Computed values

r²SCAN run on La2Pd2Pt6Sb (Amm2, #38) finished: EFG tensor eigenvalue Vzz for La = -7.19 ×10²¹ V/m², La quadrupolar asymmetry parameter ηQ = 0.74, absolute value of eQV_zz/h at the lanthanum nucleus = 35.8 MHz, highest-frequency La NQR line = 7.23 MHz, EFG tensor eigenvalue Vzz for Pd = 6.15 ×10²¹ V/m², Pd quadrupolar asymmetry parameter ηQ = 0.73
r²SCAN run on RuPt8 (P-31m, #162) finished: modulus of elasticity in shear = 81 GPa, Young's modulus = 221 GPa
r²SCAN+rVV10 run on Sm2O2Te(101) with an InS(010) overlayer finished: work of separation (WoS) = 0.66 J m⁻², minimum distance across the interface d_min = 2.89 Å, interfacial dipole = 2.11 eV
SCAN+rVV10 run on ordered Mg0.4Cd0.6S (Cm, #8) (remark: doubtful: it includes the strain energy of another functional's geometry) finished: formation energy from the elements = -1.15 eV atom⁻¹
r²SCAN with HSE06 band edges run on ZnRhF5 (C2/c), Ni on Rh's site (remark: further charges may be stable) finished: unpaired-spin count for q = -1 = 2
r²SCAN+rVV10 run on SiC(110) [F-43m] with a NdTe(100) overlayer finished: minimum distance across the interface d_min = 2.47 Å, interfacial dipole = -2.24 eV
r²SCAN+rVV10 with HSE06 band edges run on Fd-3m CoAl2O4(110) on Fd-3m MgAl2O4(110) finished: ΔEv (CoAl2O4 relative to MgAl2O4) = 1.81 eV, ΔEc (CoAl2O4 relative to MgAl2O4) = -0.372 eV
HSEsol run on L12 NiAu3 (Pm-3m, #221) (remark: doubtful) finished: mean Fermi speed = 8.699 10⁵ m/s